CuKSeBr₆ [C2] | r²SCAN+rVV10 | energy above the convex hull 109 meV per atom | atomization energy per atom 2.41 eV/atom | ρ 3.93 g/cm^3
La2Mg4NiAg [Amm2] | DFT-r2SCAN (remark: metallic, and in good metals electrons carry most of the heat) | Pugh's ratio B/G 1.98 | longitudinal wave speed c_L 4.20 km s⁻¹ | S-wave velocity V_S 2.31 km s⁻¹ | v_m 2.57 km s⁻¹ | Debye temp. 266 K | minimum lattice contribution to the thermal conductivity 0.59 W m⁻¹ K⁻¹
Mg2CdZnS4 [P3m1] | DFT-r2SCAN | softest optical mode frequency at q = 0 (negative if unstable) 40.82 cm-1 | isotropic average of the lattice thermal conductivity tensor at room temperature 9.628 W m⁻¹ K⁻¹ | in-plane (⊥ c) lattice thermal conductivity at room temperature 11.65 W m⁻¹ K⁻¹ | lattice thermal conductivity in the c direction at room temperature 5.587 W m⁻¹ K⁻¹ | lattice thermal conductivity (κ_xx + κ_yy + κ_zz)/3 at room temperature with one isotope per element 9.982 W m⁻¹ K⁻¹
WNi7 [Fm-3m] | DFT-PBEsol | DOS within ~0.2 eV of E_F 1.106 states/eV per atom | spin polarization near the Fermi level -18.91 % | largest single-site spin moment (m_max) 0.386 μ_B
anatase (titania), chlorine-on-oxygen substitution (Cl_{O}), in the growth limit that most favours this defect | r²SCAN with HSE06 band edges (remark: further charges may be stable) | E_form at the VBM (q = 0) 2.06 eV
Ba₂Sb [Fm3̄m] | DFT (LDA) | ΔH_f -0.88 eV/atom
Pt₄Pd₃Mo [I4/mmm] | DFT-r2SCAN | DOS at the Fermi level (SOC included) 0.86 per eV per atom
PuCrAcO₆ [P3̄1c] | r²SCAN+U | occupation n_6d per Pu atom 1.5 | normalized first moment of the occupied Pu 6d projected density of states about the VBM -4.17 eV | occupation n_5f per Pu atom 4.7 | normalized first moment of the occupied Pu 5f projected density of states about the VBM -2.24 eV | occupation n_2p per O atom 4.6 | normalized first moment of the occupied O 2p projected density of states about the VBM -3.09 eV
Ni₂NbHf [R3m] | DFT-r2SCAN | magnetic moment 0.00 Bohr magnetons per atom
majindeite (Mo₃Mg₂O₈), chromium-on-magnesium substitution (Cr_{Mg}), Wyckoff 2b, x = 1/3, y = 2/3, z = 0, at the chemical potential limit most favourable to the defect | r²SCAN with HSE06 band edges (remark: further charges may be stable) | formation energy ΔE_f with the Fermi level at the center of the bandgap 1.40 eV
NpTl₃Rb₂S₆ [C2/m] | r²SCAN shifted to the HSE06 gap + SOC | theoretical absorption threshold measured from the band-gap energy 0.09 eV | absorption threshold for vertical transitions at α = 10 μm⁻¹ 2.21 eV | direct absorption coefficient at 589 nm 9.3 per μm | ideal solar cell efficiency η (thickness L = 0.5 μm, direct absorption) 27.9 %
PdFeLaSb₂ [P2₁/m] | DFT-r2SCAN | magnetic moment 0.00 Bohr magnetons per atom